Task: estimate the r2SCAN+SOC result for rhombohedral AlB (R3m).
Answer: unit cell volume (hexagonal axes) 133.2 Å³ and number of atoms in the cell 12

Q: What does r2SCAN0 give for B2 HfCo?
A: The volume of the unit cell is 33.08 Å³ and the number of formula units Z is 1.

Task: estimate the DFT-r2SCAN result for Ta3Nb4Co6 (R-3m).
Answer: volume of the unit cell (hexagonal axes, 39 atoms) 548.9 Å³

Task: estimate the r2SCAN+rVV10 result for CsLuS2 (R-3m).
Answer: unit cell volume (hexagonal axes) 327.6 Å³ and number of atoms in the cell 12

Q: What does DFT-r2SCAN give for cubic Mo7Co (Im-3m)?
A: The unit cell volume is 242.7 Å³ and the number of atoms in the cell is 16.

Q: What does r2SCAN+U+rVV10 give for triclinic KHgMn2Cl8 (P-1)?
A: The volume of the conventional unit cell is 309.4 Å³ and the number of atoms in the cell is 12.

Q: What does r2SCAN+D3(BJ)-ATM give for hexagonal Mg2TiZn6 (P6/mmm)?
A: The cell volume V (Z = 1) is 139.3 Å³ and the volume per atom is 15.48 Å³.

Q: What does r2SCAN0 give for monoclinic CaLu5Sc5SiO18 (Pc)?
A: The volume of the unit cell is 748.8 Å³, the number of formula units Z is 2 and the volume per atom is 12.48 Å³.

Q: What does DFT-PBEsol give for BC8 carbon?
A: The volume of the conventional unit cell is 88.14 Å³ and the number of atoms in the cell is 16.

Task: estimate the PET-OMat-S (machine-learned potential) result for monoclinic AlGa5PAs2Sb3 (Pm).
Answer: unit-cell volume (Z = 1) 315.2 Å³

Task: estimate the DFT-PBE result for tetragonal Ge3Si (P-4m2).
Answer: unit cell volume 91.35 Å³, number of formula units Z 1 and volume per atom 22.84 Å³

Task: estimate the PET-MAD-S 1.6 (machine-learned potential) result for In3AlP4 (Pmmm).
Answer: cell volume V 163.0 Å³ and number of formula units Z 1